{"formula": "La3In2Si", "sg": "P-3m1", "xc": "DFT (r2SCAN)", "unit cell volume (Z = 1) [Å³]": 173.5}
{"formula": "Cu12Sn3Sb", "sg": "#42", "xc": "PET-MAD-S 1.6 (machine-learned potential)", "volume of the conventional unit cell (64 atoms) [Å³]": 905.5}
{"formula": "Mg2HgZnSeS3", "sg": "#8", "xc": "hybrid DFT (HSE06)", "cell volume V [Å³]": 375.9, "number of formula units Z": 2}
{"formula": "Mo4S3Te2Se3", "sg": "#6", "xc": "DFT (LDA)", "unit cell volume [Å³]": 241.6, "number of formula units Z": 1}
{"formula": "Ag2ZnSnS4", "sg": "I-42m", "xc": "r2SCAN+rVV10", "conventional cell volume (16 atoms) [Å³]": 361.0, "volume per atom [Å³]": 22.56}
{"formula": "NaTlCdS2", "sg": "C2/m", "xc": "PET-OMAD-S+D3(BJ) (machine-learned potential)", "volume of the conventional unit cell (20 atoms) [Å³]": 470.6}
{"formula": "Ba2ZnV2O8", "sg": "P21/c", "xc": "vdW-DF-cx", "unit cell volume [Å³]": 776.9, "number of formula units Z": 4, "volume per atom [Å³]": 14.94}
{"formula": "CdZn3S3Te", "sg": "#8", "xc": "PET-OMAD-S (machine-learned potential)", "conventional cell volume (16 atoms) [Å³]": 361.3}